Rb4OCl (space group C2/c) was studied in r2SCAN+rVV10, where its 4p-projected electron count per Rb site in the occupied bands equals 6.0, its centre of gravity of the occupied Rb 4p states with respect to the Fermi energy equals -12.70 eV, its 2p-projected electron count per O site in the occupied bands equals 5.3, its centre of gravity of the occupied O 2p states with respect to the Fermi energy equals -1.63 eV, its 3p-projected electron count per Cl site in the occupied bands equals 5.7 and its centre of gravity of the occupied Cl 3p states with respect to the Fermi energy equals -5.05 eV.
YHfNi2Al4 (space group Amm2) was studied in r2SCAN, where its 3p-projected electron count per Al site in the occupied bands equals 2.3 and its centre of gravity of the occupied Al 3p states with respect to the Fermi energy equals -3.17 eV.
Ti5VC5 (space group C2/m) was studied in r2SCAN, where its 3d-projected electron count per Ti site in the occupied bands equals 2.8, its centre of gravity of the occupied Ti 3d states with respect to the Fermi energy equals -2.99 eV, its 3d-projected electron count per V site in the occupied bands equals 3.7, its centre of gravity of the occupied V 3d states with respect to the Fermi energy equals -3.37 eV, its 2p-projected electron count per C site in the occupied bands equals 3.4 and its centre of gravity of the occupied C 2p states with respect to the Fermi energy equals -3.63 eV.
Within r2SCAN+rVV10, chalcostibite CuSbS2 (space group Pnma) is found to have a 3d-projected electron count per Cu site in the occupied bands of 9.7, an occupied Cu 3d band centre relative to the VBM of -2.03 eV, a 5s-projected electron count per Sb site in the occupied bands of 1.8, an occupied Sb 5s band centre relative to the VBM of -8.96 eV, a 5p-projected electron count per Sb site in the occupied bands of 2.5 and a 3p-projected electron count per S site in the occupied bands of 4.7.